amorphous indium germanium silicon oxide (Ge/(In+Ge+Si) = 0.26, Si/(In+Ge+Si) = 0.23)
functional: r2SCAN+rVV10
remark: a learned potential made the glass
cv (harmonic, 100 K): 0.190 J/g·K
cv (harmonic, 150 K): 0.276 J/g·K
cv (harmonic, 200 K): 0.344 J/g·K
cv (harmonic, 250 K): 0.397 J/g·K
cv (harmonic, 300 K): 0.438 J/g·K
cv (harmonic, 400 K): 0.494 J/g·K

TiIr [Cmmm]
functional: vdW-DF-C09
formation energy: -0.91 eV/atom